Calculated properties

When TiV3Ga2C2 [P3m1] is calculated with r²SCAN, the cell volume V is 97.36 Å³, the number of atoms in the cell is 8 and the volume per atom is 12.17 Å³.